Calculations on monoclinic Al6Zn4AgMg (C2/m, #12) with vdW-DF2 yield a unit cell volume of 432.4 Å³ and a number of atoms in the cell of 24. With r²SCAN+rVV10, we obtain for tetragonal NiRh2Ge (P4/mmm, #123) a unit cell volume (Z = 1) of 51.27 Å³. With DFT (r2SCAN), we obtain for orthorhombic Al2NiMo2B2 (Cmmm, #65) a unit cell volume (Z = 2) of 159.2 Å³. Calculations on monoclinic MnCu4Si2S7 (C2, #5) with DFT (r2SCAN) yield a unit cell volume (Z = 2) of 502.0 Å³. With r²SCAN+D3(BJ), we obtain for 3R-NbS2 a unit cell volume (hexagonal axes, Z = 3) of 174.2 Å³. Calculations on tetragonal Ga2Ru (I4/mmm, #139) with GAM yield a unit cell volume of 85.35 Å³, a number of formula units Z of 2 and a volume per atom of 14.22 Å³. Calculations on rhombohedral SnScSbTe4 (R3m, #160) with rev-vdW-DF2 yield a unit cell volume (hexagonal axes) of 659.0 Å³ and a number of formula units Z of 3. Calculations on trigonal SnGe2SiO8 (P3, #143) with DFT (PBE) yield a unit cell volume of 227.1 Å³, a number of formula units Z of 1 and a volume per atom of 18.92 Å³. Calculations on CsLiMoSe4 (F-43m) with LDA+U yield a unit cell volume of 1212 Å³ and a number of atoms in the cell of 28. Calculations on orthorhombic PtRu7 (Fmm2, #42) with DFT (PBEsol) yield a unit cell volume of 432.3 Å³, a number of formula units Z of 4 and a volume per atom of 13.51 Å³. Calculations on tetragonal ZnHg2CdTe4 (I-4, #82) with DFT (PBEsol) yield a unit cell volume (16 atoms) of 521.6 Å³. Calculations on rhombohedral Sn4BaTe5 (R-3m, #166) with r²SCAN+rVV10 yield a unit cell volume (hexagonal axes) of 1021 Å³ and a number of atoms in the cell of 30. With rVV10, we obtain for tetragonal CrCo2S4 (P-42m, #111) a unit cell volume of 132.9 Å³ and a number of formula units Z of 1. Calculations on NaCl-type YbSe with vdW-DF3-opt2 yield a unit cell volume (8 atoms) of 193.2 Å³. With SevenNet-l3i5 (machine-learned potential), we obtain for monoclinic VTi3O8 (C2/m, #12) a unit cell volume (24 atoms) of 254.7 Å³. With DFT (PBEsol), we obtain for hexagonal Cd2Ca (P6/mmm, #191) a unit cell volume (3 atoms) of 74.58 Å³. With DFT (PBEsol), we obtain for rhombohedral V3AlO6 (R3, #146) (remark: not the ground state) a unit cell volume (hexagonal axes) of 285.2 Å³ and a number of formula units Z of 3. Calculations on tetragonal TiTaSi (I4/mmm, #139) with DFT (r2SCAN) yield a unit cell volume (Z = 4) of 186.5 Å³. With DFT (r2SCAN), we obtain for orthorhombic SnZr2SrBa2O9 (Cmmm, #65) a unit cell volume (Z = 2) of 431.6 Å³. Calculations on orthorhombic PbTlPS4 (Pnma, #62) with r²SCAN+rVV10 yield a unit cell volume of 699.2 Å³ and a number of formula units Z of 4. With r²SCAN+rVV10, we obtain for rhombohedral SnPbGe2Te4 (R3m, #160) a unit cell volume (hexagonal axes) of 722.4 Å³ and a number of atoms in the cell of 24. With MS0, we obtain for tetragonal BeO (P4_2/mnm, #136) a unit cell volume (8 atoms) of 56.72 Å³ and a volume per atom of 7.090 Å³. Calculations on cubic TiHf3N4 (Pm-3m, #221) with DFT (PBE) yield a unit cell volume (8 atoms) of 90.29 Å³ and a volume per atom of 11.29 Å³. With SCAN+rVV10, we obtain for hexagonal PdMgO3 (P6_322, #182) a unit cell volume of 109.5 Å³, a number of formula units Z of 2 and a volume per atom of 10.95 Å³. Calculations on body-centered cubic Al with DFT-LDA yield a unit cell volume (2 atoms) of 32.74 Å³. Calculations on orthorhombic Cr7Ge (Pmma, #51) with DFT (r2SCAN) yield a unit cell volume of 418.2 Å³ and a number of atoms in the cell of 32. Calculations on monoclinic Bi8Te9S3 (Pm, #6) with rev-vdW-DF2 yield a unit cell volume of 664.2 Å³, a number of formula units Z of 1 and a volume per atom of 33.21 Å³. Calculations on monoclinic In2Sr2O2S3 (C2/m, #12) with DFT (PBEsol) yield a unit cell volume of 373.0 Å³, a number of atoms in the cell of 18 and a volume per atom of 20.72 Å³. With DFT (r2SCAN), we obtain for monoclinic Be2AcSmO5 (C2, #5) a unit cell volume of 205.2 Å³ and a number of formula units Z of 2. Calculations on trigonal Al6NAs5 (P3m1, #156) with DFT-LDA yield a unit cell volume (12 atoms) of 243.7 Å³ and a volume per atom of 20.31 Å³. With r²SCANh, we obtain for cubic RhLi2K (Fm-3m, #225) a unit cell volume of 303.8 Å³ and a number of atoms in the cell of 16. Calculations on monoclinic Al2TeSe (C2, #5) with DFT-LDA yield a unit cell volume of 521.2 Å³, a number of atoms in the cell of 24 and a volume per atom of 21.72 Å³.